Computed values

With r²SCAN, we obtain for orthorhombic H₅O₂F (P2₁2₁2, no. 18) a cell volume (Z = 2) of 119.7 Å³.
With MACE-MPA-0+D3(BJ) (machine-learned potential), we obtain for monoclinic La₂NiTiO₆ (P2₁/c, no. 14) a cell volume of 243.9 Å³ and a number of atoms in the cell of 20.
With CHGNet 0.3.0 (machine-learned potential), we obtain for rhombohedral In₆WO₁₂ (R3̄, no. 148) a cell volume (hexagonal axes) of 730.8 Å³ and a number of formula units Z of 3.
With r²SCAN, we obtain for LiNiSb (F-43m) a cell volume (Z = 4) of 201.8 Å³.
With r2SCAN+D4, we obtain for triclinic C₃H₇O₃Br (P1, no. 1) a cell volume (14 atoms) of 156.9 Å³.
With r2SCAN+D3, we obtain for cubic ScRh₃ (Pm3̄m, no. 221) a cell volume (Z = 1) of 58.24 Å³.
Calculations on W3H8 (Cmmm) with PBE yield a cell volume of 182.7 Å³ and a number of formula units Z of 2.
Calculations on tetragonal USi₂ with revPBE+D3 yield a cell volume of 204.6 Å³ and a number of formula units Z of 4.
Calculations on cubic Co₃Ir (Pm3̄m, no. 221) with r²SCAN (remark: doubtful) yield a cell volume (Z = 1) of 48.26 Å³.
With PBEsol, we obtain for monoclinic Ba₂BiTaO₆ (C2/m, no. 12) a cell volume (Z = 2) of 311.0 Å³.
Calculations on Ta2VO6 (P42/mnm) with r2SCAN+U+rVV10 yield a cell volume (Z = 2) of 207.4 Å³ and a volume per atom of 11.52 Å³.
Calculations on rhombohedral TeS₃ (R3̄c, no. 167) with HSE06 yield a cell volume (hexagonal axes, 24 atoms) of 496.6 Å³ and a volume per atom of 20.69 Å³.